Computed values

| formula | space group | system | functional | remark | result |
|---|---|---|---|---|---|
| ordered Ge0.6Si0.4 | I41/amd | - | optB88-vdW | - | lowest zone-center optical phonon frequency (negative if imaginary) 64.99 cm⁻¹ |
| VC (vanadium(IV) carbide) | Cmcm | constrained to the VB lattice | DFT-HSE06 | - | lowest zone-center optical phonon frequency (negative if imaginary) -86.34 cm⁻¹ |
| Al4CdP4Te | R3m | under uniaxial strain of +2% in the [11-20] direction, other dimensions fixed | DFT-r2SCAN | - | lowest zone-center optical phonon frequency (negative if imaginary) 34.37 cm⁻¹ |
| ZrTa | P4/nmm | - | HSE03 | - | lowest zone-center optical phonon frequency (negative if imaginary) 103.3 cm⁻¹ |
| SnPt4 | I4/m | - | DFT-r2SCAN | - | lowest zone-center optical phonon frequency (negative if imaginary) 83.66 cm⁻¹ |
| AlNbO4 (aluminum orthoniobate) | F-43m | - | B1WC | - | lowest zone-center optical phonon frequency (negative if imaginary) 51.06 cm⁻¹ |
| Ir2Ti2Eu | I4/mmm | constrained to the CaTi2Ir2 lattice | PET-OMat-S (machine-learned potential) | - | lowest zone-center optical phonon frequency (negative if imaginary) 89.26 cm⁻¹ |
| SiGeO4 | P1 | at 6 GPa | rigid-ion Morse (force field) | - | lowest zone-center optical phonon frequency (negative if imaginary) 101.5 cm⁻¹ |
| SnGe2Si5 | Pmm2 | -1.2% biaxial strain in the (100) plane | DFT (LDA) | - | lowest zone-center optical phonon frequency (negative if imaginary) 65.62 cm⁻¹ |
| In4NAs3 | Amm2 | -0.75% (001) biaxial strain | DFT-PBEsol | - | lowest zone-center optical phonon frequency (negative if imaginary) 34.61 cm⁻¹ |
| GaRhS | Pmn21 | - | PET-OMat-S (machine-learned potential) | - | lowest zone-center optical phonon frequency (negative if imaginary) 86.22 cm⁻¹ |
| MoTiN | P31m | - | PET-OMat-S (machine-learned potential) | - | lowest zone-center optical phonon frequency (negative if imaginary) 152.4 cm⁻¹ |
| CdHg3ZnS5 | R3m | at 0.5 GPa | Stillinger-Weber (force field) | - | lowest zone-center optical phonon frequency (negative if imaginary) 35.51 cm⁻¹ |
| CsFr2H3 | I4/mmm | - | PET-MAD-S 1.6 (machine-learned potential) | - | lowest zone-center optical phonon frequency (negative if imaginary) 24.07 cm⁻¹ |
| Mn2YSiP | I4mm | - | DFT-HSE06 | doubtful | lowest zone-center optical phonon frequency (negative if imaginary) 156.6 cm⁻¹ |
| AgZnCl3 | P-31m | - | DFT-PBEsol | - | lowest zone-center optical phonon frequency (negative if imaginary) 33.37 cm⁻¹; ⟨ε∞⟩ 4.141; direction-averaged n(0) 2.035; birefringence Δn (ne − no) -0.152 |
| BaMg2P2 | Fddd | - | DFT-PBEsol | - | lowest zone-center optical phonon frequency (negative if imaginary) 38.46 cm⁻¹; directionally averaged lattice thermal conductivity κL at 300 K 1.577 W/m·K; κl,avg (300 K, no isotope scattering) 1.593 W/m·K |
| Hg3PbTeSe3 | Cm | - | PET-OMat-S (machine-learned potential) | - | lowest zone-center optical phonon frequency (negative if imaginary) 16.71 cm⁻¹ |
| HgAg2SiTe4 | I-42m | - | SevenNet-l3i5 (machine-learned potential) | - | lowest zone-center optical phonon frequency (negative if imaginary) 23.80 cm⁻¹ |
| AuPd2RhMg4 | R-3m | uniaxially strained by +1% along [0001] | PET-MAD-S 1.6 (machine-learned potential) | - | lowest zone-center optical phonon frequency (negative if imaginary) 75.06 cm⁻¹ |
| ZrOTe | P4/nmm | - | PET-OMAD-S (machine-learned potential) | - | lowest zone-center optical phonon frequency (negative if imaginary) 66.31 cm⁻¹ |
| Ca4Ni | Pm-3m | - | DFT-PBEsol | - | lowest zone-center optical phonon frequency (negative if imaginary) 73.30 cm⁻¹ |
| CsLiZnSe2 | I-4m2 | - | MACE-MPA-0+D3(BJ) (machine-learned potential) | - | lowest zone-center optical phonon frequency (negative if imaginary) 61.34 cm⁻¹ |
| Zn2MgPBr3 | Pm | - | DFT-PBEsol | - | lowest zone-center optical phonon frequency (negative if imaginary) 39.96 cm⁻¹; ⟨ε∞⟩ 4.728; direction-averaged n(0) 2.174 |